Simulation summary

Crystal  Symmetry  Functional  Result
trigonal MoSi5Sn6  P3m1  r²SCAN+D3(BJ)  conventional cell volume 329.6 Å³; number of formula units Z 1; volume per atom 27.47 Å³
Tl3PS4  I-43m  rev-vdW-DF2  conventional cell volume 437.9 Å³; number of formula units Z 2
chalcopyrite silver aluminum selenide  I-42d  MACE-MPA-0 (machine-learned potential)  conventional cell volume 406.3 Å³; number of formula units Z 4
orthorhombic BaPtPuS3  Cmcm  r2SCAN  conventional cell volume 561.4 Å³; number of atoms in the cell 24; volume per atom 23.39 Å³
orthorhombic B2Al3AsSb4  Imm2  PBE  conventional cell volume 482.1 Å³; number of formula units Z 2
tetragonal VRhZn  P4/nmm  PET-OMAD-S (machine-learned potential)  conventional cell volume 79.31 Å³; number of atoms in the cell 6
trigonal TaMoCN  P3m1  BLYP  conventional cell volume 45.02 Å³; number of formula units Z 1; volume per atom 11.26 Å³
BaCaF8  P2/m  r²SCAN+rVV10  conventional cell volume 168.0 Å³; number of atoms in the cell 10
orthorhombic Sn2SeTe  Pmn21  r²SCAN+rVV10  conventional cell volume 238.9 Å³; number of atoms in the cell 8
cubic calcium zirconate  -  PET-MAD-S 1.6 (machine-learned potential)  conventional cell volume 69.29 Å³; number of formula units Z 1
Lu2ScZrP4  P2/m  PET-OMAD-S (machine-learned potential)  conventional cell volume (Z = 1) 151.9 Å³
YCoTeO6  P-31c  r²SCAN+U  conventional cell volume 213.1 Å³; number of atoms in the cell 18
triclinic La4TeSe2S5  P1  GAM  conventional cell volume 322.1 Å³; number of atoms in the cell 12
monoclinic MnTaO3F  Cc  r²SCAN+U  conventional cell volume (24 atoms) 293.0 Å³
triclinic CdSnGePAs  P1  optB86b-vdW  conventional cell volume (5 atoms) 122.1 Å³
SrTiSi2O7  Cmcm  LDA  conventional cell volume (44 atoms) 526.6 Å³; volume per atom 11.97 Å³